## BiZnO2F [P4mm, tetragonal]
r²SCAN with spin–orbit coupling results
intrinsic Seebeck coefficient at 900 K: -306 μV/K

## YNbPd2Sn2 [Pmn21, orthorhombic]
HSE06 with spin–orbit coupling results
thermoelectric power of the undoped crystal parallel to the a axis at 300 K: -518 μV/K
thermoelectric power of the undoped crystal parallel to the a axis at 600 K: -182 μV/K
thermoelectric power of the undoped crystal parallel to the a axis at 900 K: -112 μV/K
undoped b-axis Seebeck coefficient at 300 K: 437 μV/K
undoped b-axis Seebeck coefficient at 600 K: 124 μV/K
undoped b-axis Seebeck coefficient at 900 K: 31 μV/K

## Zr2Al4C5 [R-3m, rhombohedral]
HSE06 with spin–orbit coupling results
intrinsic Seebeck coefficient at 300 K: -10 μV/K
intrinsic Seebeck coefficient at 600 K: -18 μV/K
intrinsic Seebeck coefficient at 900 K: -21 μV/K

## Na2PdSe2 [Cmc21, orthorhombic]
r²SCAN with spin–orbit coupling results
remark: The undoped crystal's own electrons and holes change the coefficient by 10 μV/K or more up to 10¹⁹ per cm³ at 900 K, and the second set's often at heavier doping and lower temperature too. Those values, of which some even have their sign reversed, hang on the gap, and on giving electrons and holes the same relaxation time. r2SCAN usually makes a gap too narrow. HSE06 gives these bands a gap of 1.54 eV
thermoelectric power of the undoped crystal parallel to the a axis at 600 K: -631 μV/K
thermoelectric power of the undoped crystal parallel to the a axis at 900 K: -418 μV/K
undoped b-axis Seebeck coefficient at 600 K: 310 μV/K
undoped b-axis Seebeck coefficient at 900 K: 184 μV/K
Seebeck coefficient S_c of the undoped material at 600 K: -162 μV/K
Seebeck coefficient S_c of the undoped material at 900 K: -212 μV/K

## BiSc3S6 [P21/m, monoclinic]
HSE06 with spin–orbit coupling results
intrinsic Seebeck coefficient at 900 K: 504 μV/K

## Bi2MgO6 [P42/mnm, tetragonal]
r²SCAN with spin–orbit coupling results
remark: The undoped crystal's own electrons and holes change the coefficient by 10 μV/K or more up to 10¹⁹ per cm³ at 300 K, up to 10²⁰ at 600 K and up to 10²⁰ at 900 K, and the second set's often at heavier doping and lower temperature too. Those values, of which some even have their sign reversed, hang on the gap, and on giving electrons and holes the same relaxation time. r2SCAN usually makes a gap too narrow. HSE06 gives these bands a gap of 1.09 eV
thermoelectric power of the undoped crystal parallel to the a axis at 300 K: -212 μV/K
thermoelectric power of the undoped crystal parallel to the a axis at 600 K: -136 μV/K
thermoelectric power of the undoped crystal parallel to the a axis at 900 K: -117 μV/K
Seebeck coefficient S_c of the undoped material at 600 K: -159 μV/K
Seebeck coefficient S_c of the undoped material at 900 K: -136 μV/K

## AgCoS2 [R-3m]
r²SCAN with spin–orbit coupling results
remark: The undoped crystal's own electrons and holes change the coefficient by 10 μV/K or more up to 10¹⁹ per cm³ at 600 K and up to 10²⁰ at 900 K, and the second set's often at heavier doping and lower temperature too. Those values, of which some even have their sign reversed, hang on the gap, and on giving electrons and holes the same relaxation time. r2SCAN usually makes a gap too narrow. HSE06 gives these bands a gap of 1.23 eV
thermoelectric power of the undoped crystal parallel to the a axis at 300 K: -779 μV/K
thermoelectric power of the undoped crystal parallel to the a axis at 600 K: -418 μV/K
thermoelectric power of the undoped crystal parallel to the a axis at 900 K: -308 μV/K
Seebeck coefficient S_c of the undoped material at 300 K: -574 μV/K
Seebeck coefficient S_c of the undoped material at 600 K: -377 μV/K
Seebeck coefficient S_c of the undoped material at 900 K: -313 μV/K

## TbRuAsO [P4/nmm]
r²SCAN with spin–orbit coupling results
remark: The undoped crystal's own electrons and holes change the coefficient by 10 μV/K or more up to 10²¹ per cm³ at 300 K, up to 10²¹ at 600 K and up to 10²¹ at 900 K, and the second set's often at heavier doping and lower temperature too. Those values hang on the overlap, and on giving electrons and holes the same relaxation time. r2SCAN can close a real gap. In the DFT code and without spin-orbit coupling, HSE06 gives these bands no gap
thermoelectric power of the undoped crystal parallel to the a axis at 300 K: 6 μV/K
thermoelectric power of the undoped crystal parallel to the a axis at 600 K: 9 μV/K
thermoelectric power of the undoped crystal parallel to the a axis at 900 K: 10 μV/K
Seebeck coefficient S_c of the undoped material at 300 K: -15 μV/K
Seebeck coefficient S_c of the undoped material at 600 K: -30 μV/K
Seebeck coefficient S_c of the undoped material at 900 K: -38 μV/K

## Be2Ge2As3P [C2, monoclinic]
HSE06 with spin–orbit coupling results
intrinsic Seebeck coefficient at 600 K: 71 μV/K
intrinsic Seebeck coefficient at 900 K: 63 μV/K

## BaSrGe [Pnma, orthorhombic]
r²SCAN with spin–orbit coupling results
remark: The undoped crystal's own electrons and holes change the coefficient by 10 μV/K or more up to 10¹⁸ per cm³ at 300 K, up to 10¹⁹ at 600 K and up to 10²⁰ at 900 K, and the second set's often at heavier doping and lower temperature too. Those values, of which some even have their sign reversed, hang on the gap, and on giving electrons and holes the same relaxation time. r2SCAN usually makes a gap too narrow. HSE06 gives these bands a gap of 0.36 eV
Seebeck coefficient S_c of the undoped material at 300 K: -220 μV/K
Seebeck coefficient S_c of the undoped material at 600 K: -144 μV/K
Seebeck coefficient S_c of the undoped material at 900 K: -132 μV/K

## Ag2GeS3 [Imm2, orthorhombic]
r²SCAN with spin–orbit coupling results
remark: The undoped crystal's own electrons and holes change the coefficient by 10 μV/K or more up to 10¹⁹ per cm³ at 300 K, up to 10²⁰ at 600 K and up to 10²⁰ at 900 K, and the second set's often at heavier doping and lower temperature too. Those values, of which some even have their sign reversed, hang on the gap, and on giving electrons and holes the same relaxation time. r2SCAN usually makes a gap too narrow. HSE06 gives these bands a gap of 0.80 eV
Seebeck coefficient S_c of the undoped material at 300 K: -227 μV/K
Seebeck coefficient S_c of the undoped material at 600 K: -132 μV/K
Seebeck coefficient S_c of the undoped material at 900 K: -94 μV/K

## TlDyTe2 [R-3m, rhombohedral]
r²SCAN with spin–orbit coupling results
remark: The undoped crystal's own electrons and holes change the coefficient by 10 μV/K or more up to 10¹⁸ per cm³ at 900 K, and the second set's often at heavier doping and lower temperature too. Those values hang on the gap, and on giving electrons and holes the same relaxation time. r2SCAN usually makes a gap too narrow. In the DFT code and without spin-orbit coupling, HSE06 gives these bands a gap of 0.95 eV
thermoelectric power of the undoped crystal parallel to the a axis at 600 K: 26 μV/K
thermoelectric power of the undoped crystal parallel to the a axis at 900 K: -8 μV/K
Seebeck coefficient S_c of the undoped material at 600 K: 555 μV/K
Seebeck coefficient S_c of the undoped material at 900 K: 392 μV/K